Computed values

O6 Rh3 Zn1 in Cmmm, no. 65 | DFT (r2SCAN) | width of the photon-energy range with hyperbolic dispersion: 0.00 eV | average interband ε₂ between 800 and 2500 nm: 16
Bi1 In1 Te2 in R3m, no. 160 | r²SCAN with spin–orbit coupling (remark: The undoped crystal's own electrons and holes change the coefficient by 10 μV/K or more up to 10²⁰ per cm³ at 300 K, up to 10²⁰ at 600 K and up to 10²⁰ at 900 K, and the second set's often at heavier doping and lower temperature too. Those values hang on the overlap, and on giving electrons and holes the same relaxation time. r2SCAN can close a real gap. HSE06 gives these bands no gap) | σa/τ (undoped, 300 K): 10 ×10¹⁸ per Ω m s | σa/τ (undoped, 600 K): 14 ×10¹⁸ per Ω m s | σa/τ (undoped, 900 K): 22 ×10¹⁸ per Ω m s | undoped electrical conductivity over relaxation time along the c axis at 300 K: 17 ×10¹⁸ per Ω m s | undoped electrical conductivity over relaxation time along the c axis at 600 K: 25 ×10¹⁸ per Ω m s | undoped electrical conductivity over relaxation time along the c axis at 900 K: 36 ×10¹⁸ per Ω m s
Cs3 O8 P2 Y1 in P2₁, no. 4, magnesium atom occupying an yttrium lattice site, site 2a at 0.34 0.79 0.34, in the growth that favours it most | r²SCAN with HSE06 band edges (remark: further charges may be stable) | E_f(q = 0, EF = E_VBM): 1.12 eV | E_f(q = -1, EF = E_VBM): 2.99 eV
ordered Ge₀.₅Sn₀.₅O₂ in Cc, no. 9 | r²SCAN+D3(BJ) | frequency of the lowest Γ-point optical mode (negative values denote imaginary frequencies): 15.84 cm-1 | average electronic part of the relative permittivity: 2.778 | zero-frequency electronic refractive index (directional average): 1.667
I2 K4 O9 in P6₃/mmc, no. 194 | DFT (r2SCAN) | first-neighbor distance r(I–O): 1.80 angstrom | first-neighbor distance r(K–O): 2.57 angstrom
Nb1 Pt1 in P4/mmm, no. 123, manganese atom occupying a niobium lattice site, 1 in 16 | DFT (r2SCAN) | unit cell dimension a: 2.803 angstrom | unit-cell parameter c: 4.094 angstrom | average nearest-neighbor distance at the 12-coordinate dopant site: 2.828 angstrom | lattice volume change on a per-atom basis: -0.466 %
Al1 Fr1 O2 in Fd3̄m, no. 227 | r²SCAN shifted to the HSE06 gap | long-wavelength refractive index: 1.80 | high-frequency dielectric constant ε∞: 3.24 | refractive index at a wavelength of 589 nm: 1.82 | Abbe value: 52 | optical absorption edge at 1 μm⁻¹ (direct transitions only): 6.49 eV | theoretical absorption edge offset above Eg: 0.87 eV
Co2 O7 Pd2 in Fd3̄m, no. 227 | r²SCAN+U | density of states at the Fermi level: 0.33 per eV per atom
N4 Pd1 Ti6 in Cmcm, no. 63 | DFT (r2SCAN) | interband imaginary permittivity ε″ at 3 eV: 10 | interband imaginary permittivity ε″ at 5 eV: 8.2
Ba2 H3 I1 in P3̄m1, no. 164 | DFT (r2SCAN) | F_vib(50 K): 73 meV atom⁻¹ | F_vib(100 K): 68 meV atom⁻¹ | F_vib(200 K): 50 meV atom⁻¹ | F_vib(298 K): 25 meV atom⁻¹ | F_vib(600 K): -86 meV atom⁻¹ | F_vib(1000 K): -286 meV atom⁻¹
Na3 Pt2 Sr7 in Cmmm, no. 65 | DFT (r2SCAN) | Sr 4d PDOS at EF (states/eV/Sr atom): 0.49 | Pt 5d PDOS at EF (states/eV/Pt atom): 0.054
SiC in Pbca | DD-RSH-CAM | theoretical smallest vertical gap relative to the band gap Eg, both from DD-RSH-CAM: 0.40 eV
(213̄0) La1 O4 P1 surface in P6₂22, no. 180, top layer O (out of La₂P₂O₂), then LaPO₃ (out of LaPO₆), O, LaPO₂ (out of La₂P₂O₂), O, LaPO₅ (out of LaPO₆) and O, from the bulk band edges | hybrid DFT (HSE06) | E_vac − E_CBM: 1.37 eV
In2 O4 Sr1 in Fd3̄m, no. 227, at 600 K | DFT (r2SCAN) | median mean free path of heat carriers: 37 nm | median speed of heat-carrying phonons: 2.8 km/s | κ-weighted median phonon relaxation time: 9.8 ps
scheelite-type BaWO₄ in I4₁/a, no. 88, barium 3d5/2 core state | hybrid DFT (HSE06) | core-electron binding energy (CEBE) measured from the VB top: 772.64 eV
Fe1 O1 in C2/c, no. 15 | r²SCAN+U | main component Vzz of the EFG tensor at Fe: 13.6 ×10²¹ V/m² | quadrupole asymmetry parameter for iron: 0.10 | main component Vzz of the EFG tensor at O: -0.96 ×10²¹ V/m² | quadrupole asymmetry parameter for oxygen: 0.33 | magnitude of the O quadrupole coupling constant: 0.595 MHz | O NQR frequency ν_NQR (highest line): 0.175 MHz